Ag3Si (Cmmm) was studied in hybrid DFT (HSE06) (remark: doubtful: it includes the strain energy of another functional's geometry), where its formation energy from the elements equals 0.2 eV atom⁻¹.

Within vdW-DF-C09, Cu2HgGeSe3Te (Cm) is found to have a DOS within ~0.4 eV of E_F of 0.136 states/eV per atom.

Holes in the valence band of SnGeO3 (P21/c) was studied in r²SCAN + SOC, where its thermopower S with 1e+18 carriers/cm³ at room temperature equals 573 uV/K, its thermopower S with 1e+19 carriers/cm³ at room temperature equals 376 uV/K, its thermopower S with 1e+20 carriers/cm³ at room temperature equals 191 uV/K and its thermopower S with 1e+21 carriers/cm³ at room temperature equals 52 uV/K.

Within HSE06 + SOC, n-type carriers in Bi2Sr4S (Cmce) is found to have a largest ratio of power factor to scattering time at room temperature with a thermopower of at least 100 μV/K in magnitude of 1.1 ×10¹⁰ W/(m K² s) and a largest ratio of power factor to scattering time at 600 K with a thermopower of at least 100 μV/K in magnitude of 3.1 ×10¹⁰ W/(m K² s).

AuPtPd2 (R3m) was studied in DFT (r2SCAN), where its real part of the dielectric function at 633 nm equals -13 and its ε_2 at 633 nm equals 21.

MoLu2O6 (I-42m) was studied in DFT (r2SCAN), where its refractive index for light polarized perpendicular to the c axis equals 2.008 and its refractive index for light polarized along the c axis equals 1.984.

PbMgSeTe (Pmm2) was studied in PET-MAD-S 1.6 (machine-learned potential), where its volume equals 31 Å3/atom.

PtIr2Mo2B5 (Imm2) was studied in DFT (r2SCAN), where its nearest-neighbour B–B distance equals 1.78 Å, its minimum Ir–B interatomic distance equals 2.18 Å, its minimum Mo–B interatomic distance equals 2.19 Å and its minimum Pt–B interatomic distance equals 2.23 Å.

Within r²SCAN+rVV10, La3FeSb (Pm-3m) is found to have a R at λ = 450 nm of 46 %, a R at λ = 550 nm of 49 %, a R at λ = 633 nm of 47 % and a R at λ = 650 nm of 45 %.

GaCuMg (Imma) was studied in DFT (r2SCAN), where its elastic constant C11 equals 177 GPa, its elastic constant C12 equals 40.2 GPa, its elastic constant C13 equals 61.8 GPa, its elastic constant C22 equals 146 GPa, its elastic constant C23 equals 60.6 GPa and its elastic constant C33 equals 154 GPa.

La4Ba3O9 (R3) was studied in DFT (r2SCAN), where its elastic constant C11 equals 147 GPa, its elastic constant C12 equals 81.7 GPa, its elastic constant C13 equals 58.7 GPa, its elastic constant C33 equals 154 GPa, its elastic constant C44 equals 23.5 GPa and its elastic constant C14 equals 1.4 GPa.

Within DFT (r2SCAN), ε-tantalum nitride (P-62m) is found to have an average linear thermal expansion coefficient at 1000 K of 5.6 ×10⁻⁶ K⁻¹ and an average linear thermal expansion coefficient at 1300 K of 5.7 ×10⁻⁶ K⁻¹.

Within EAM (force field), Co5Ni (P2/m) is found to have a lowest q = 0 optical phonon frequency ν_opt (minus sign if imaginary) of 112.2 cm-1.

Within r²SCAN with HSE06 band edges, the Zn_i defect in α-silicon nitride (remark: further charges may be stable) is found to have an emission bandwidth at room temperature for electron capture by a center of charge +2 of 0.66 eV.

UHSeI (R3m) was studied in r²SCAN+rVV10, where its hole effective mass m_h* in the (001) plane equals 5.0 m_0.

BaMgBiF (P4/nmm) (at 600 K) was studied in r²SCAN+rVV10, where its lattice thermal conductivity equals 1.8 W/(m K), its isotopically pure κ_ph equals 1.8 W/(m K), its phonon thermal conductivity for a grain size of 100 nm equals 1.4 W/(m K), its lattice contribution to the thermal diffusivity equals 1.1 mm²/s, its isochoric heat capacity Cv equals 1.55 MJ/(m³ K) and its anharmonic phonon line width in % of frequency (heat-capacity-weighted average) equals 4.4.